| Formula | Symmetry | Case | Theory | Remark | Result |
|---|---|---|---|---|---|
| K2 Pt3 S6 U1 | Fmmm | - | r²SCAN | - | mean Bader charge (K) 0.87 e; mean Bader charge (Pt) 0.15 e; mean Bader charge (U) 2.08 e; mean Bader charge (S) -0.71 e |
| Al4 Ga2 Sc3 | C2/m | - | r²SCAN | - | colour CIELAB (L*) 76; colour CIELAB (a*) 4; colour CIELAB (b*) 0.00; colour CIELAB (C*) 4 |
| Sr4Ti3O10 | I4/mmm | interstitial Ni | the study of a defect (r²SCAN, against HSE06's band edges, with one trapped carrier's self-interaction removed) | - | defect's formation energy in mid-gap, under the growth that favours it 1.09 eV; interstitial's formation energy in mid-gap, from its element 1.09 eV |
| In1 Mn1 S4 Zn1 | Imma | - | r²SCAN with spin–orbit coupling | - | spin magnetisation 0.33 T |
| As1 S1 Sc4 Se2 | P2/m | - | r²SCAN | - | elastic constant (C11) 163 GPa; elastic constant (C12) 49.7 GPa; elastic constant (C13) 62.3 GPa; elastic constant (C22) 161 GPa; elastic constant (C23) 62.7 GPa; elastic constant (C33) 147 GPa |
| Br8 K6 Yb1 | Fm-3m | - | r²SCAN+rVV10 | - | energy above hull 10 meV/atom; cohesive energy 3.33 eV/atom; density 3.17 g/cm³; formation energy with spin-orbit coupling -2.008 eV/atom |
| ZnSb2O4 (zinc antimonite) | P42/mbc | - | r²SCAN | - | compliances at 0 K (S11 + S12) 11.2 1/TPa; compliances at 0 K (S13) -3.04 1/TPa; compliances at 0 K (S33) 9.26 1/TPa |
| Cr1 P1 Ta1 | Pnma | - | GGA-PBEsol | - | resistivity at 300 K 63 μΩ cm |
| ordered AlSb0.75As0.25 | P-43m | - | r²SCAN | signs depend on the cell's orientation | second-harmonic coefficient (d14) -51.4 pm/V |
| Cr2C (dichromium carbide) | Pnnm | - | r²SCAN | - | bulk modulus 127 GPa |
| Cs1 O8 Pd1 S2 | C2/m | - | HSE | - | sizes of the largest moments within atomic spheres (Pd) 0.65 μB |
| Ag1 Cl3 Cs1 Li1 | Cmcm | - | r²SCAN+rVV10 | - | distance to the next valence band 0.00 eV |
| InGaZnO4 (indium gallium zinc oxide) | P2/m | Zn vacancy next to N incorporated on the O sublattice (VZn–NO), ordered mixed crystal | r²SCAN | the host may rearrange around N_O–v_Zn(+5); N_O–v_Zn(+5) may not be converged; N_O–v_Zn can rearrange into a lower defect | metastable transition level above valence band (+5/+4) 0.10 eV |
| La4C2Se | R-3m | - | r²SCAN+rVV10 | - | computed band gap 0.0 eV |
| PdCoNi2Ge2 | P-6m2 | - | rVV10 | - | volume 13 Å³ per atom |
| high-temperature hexagonal BaAl2O4(0001) with an orthorhombic CsO(010) overlayer | - | - | r²SCAN+rVV10 | - | work of separation 1.30 J/m²; shortest distance across 1.79 Å; interface dipole -1.24 eV |